{"formula": "Cu2TiO3(SeO3)", "sg": "C2/m", "xc": "r2SCAN+rVV10", "conventional cell volume (40 atoms) [Å³]": 505.6}
{"formula": "In2B2P3Sb", "sg": "R3m", "xc": "LDA", "conventional cell volume (hexagonal axes, 24 atoms) [Å³]": 466.4}
{"formula": "hexagonal Ga2 Pd1 Rh1 Ti2", "sg": "No. 187", "xc": "r2SCAN", "conventional cell volume [Å³]": 88.38, "number of formula units Z": 1, "volume per atom [Å³]": 14.73}
{"formula": "SrIn2O4", "sg": "Pnma", "xc": "HSE06", "conventional cell volume (Z = 4) [Å³]": 370.4}
{"formula": "orthorhombic Al3 Er2 N5", "sg": "No. 36", "xc": "r2SCAN", "conventional cell volume [Å³]": 506.8, "number of atoms in the cell": 40, "volume per atom [Å³]": 12.67}
{"formula": "Cu7Ag", "sg": "Cmmm", "xc": "r2SCAN", "conventional cell volume (16 atoms) [Å³]": 195.2}
{"formula": "monoclinic F11 Fe2 Rb7", "sg": "No. 15", "xc": "r2SCAN+U", "conventional cell volume (80 atoms) [Å³]": 1515}
{"formula": "monoclinic Pb3 S1 Se2", "sg": "No. 11", "xc": "r2SCAN", "conventional cell volume (12 atoms) [Å³]": 342.2}
{"formula": "monoclinic Al1 Ga3 N4", "sg": "No. 6", "xc": "PET-MAD-S 1.6 (machine-learned potential)", "conventional cell volume [Å³]": 89.05, "number of atoms in the cell": 8, "volume per atom [Å³]": 11.13}
{"formula": "FePa2GeO8", "sg": "Cmmm", "xc": "r2SCAN+U", "conventional cell volume [Å³]": 307.7, "number of formula units Z": 2, "volume per atom [Å³]": 12.82}
{"formula": "tetragonal Al2 B1 Lu1 Os2", "sg": "No. 123", "xc": "TM", "conventional cell volume [Å³]": 92.53, "number of formula units Z": 1, "volume per atom [Å³]": 15.42}
{"formula": "tetragonal Ge2 Pb1 Si1", "sg": "No. 115", "xc": "r2SCAN", "conventional cell volume [Å³]": 103.9, "number of formula units Z": 1, "volume per atom [Å³]": 25.97}
{"formula": "cubic Li3 Te3 Tl1", "sg": "No. 221", "xc": "PBE", "conventional cell volume (7 atoms) [Å³]": 217.8}
{"formula": "orthorhombic As1 C2 Sc4", "sg": "No. 63", "xc": "PBEsol", "conventional cell volume (28 atoms) [Å³]": 438.2, "volume per atom [Å³]": 15.65}
{"formula": "tetragonal As1 In2 Sb1", "sg": "No. 115", "xc": "SevenNet-l3i5 (machine-learned potential)", "conventional cell volume [Å³]": 131.9, "number of formula units Z": 1}
{"formula": "monoclinic N3 Nb1 Ta1 Ti1", "sg": "No. 15", "xc": "PET-MAD-S 1.6 (machine-learned potential)", "conventional cell volume [Å³]": 247.1, "number of atoms in the cell": 24}
{"formula": "Mg3Zn5Ge4", "sg": "P-43m", "xc": "PBEsol", "conventional cell volume (12 atoms) [Å³]": 224.5, "volume per atom [Å³]": 18.71}
{"formula": "Ti2NbZn2", "sg": "P-1", "xc": "r2SCAN", "conventional cell volume [Å³]": 159.2, "number of atoms in the cell": 10, "volume per atom [Å³]": 15.92}
{"formula": "hexagonal N3 Nb2 Ta1", "sg": "No. 187", "xc": "r2SCAN", "conventional cell volume (Z = 1) [Å³]": 64.99}
{"formula": "Pd2Au3In8", "sg": "Cmmm", "xc": "LDA", "conventional cell volume [Å³]": 543.2, "number of atoms in the cell": 26, "volume per atom [Å³]": 20.89}
{"formula": "rhombohedral Al1 Ga2 In1 O6", "sg": "No. 146", "xc": "MACE-MPA-0 (machine-learned potential)", "conventional cell volume (hexagonal axes) [Å³]": 312.1, "number of atoms in the cell": 30}
{"formula": "Chevrel-phase BiMo₆Se₈", "xc": "r2SCAN", "conventional cell volume (hexagonal axes, 45 atoms) [Å³]": 951.7}
{"formula": "monoclinic Al1 Cu1", "sg": "No. 11", "xc": "PBEsol", "conventional cell volume (8 atoms) [Å³]": 107.9}
{"formula": "monoclinic In1 N4 Sc3", "sg": "No. 12", "xc": "PBE", "conventional cell volume [Å³]": 189.7, "number of formula units Z": 2, "volume per atom [Å³]": 11.86}